We ran DFT (r2SCAN) on Cu1 Li1 Mn3 Se4 (#215) and found that its volume of the unit cell is 197.1 Å³ and its number of formula units Z is 1.

When Sr7Cu8PdO16 (C2/m) is calculated with hybrid DFT (HSE06), the volume of the unit cell (Z = 2) is 830.7 Å³.